Simulation summary

Sr2CoScAsO3 in P4/nmm by DFT (r2SCAN) => cell volume (Z = 2) 253.4 Å³
Rh3Si in I4/mcm by DFT (PBEsol) => cell volume V (16 atoms) 210.5 Å³, volume per atom 13.16 Å³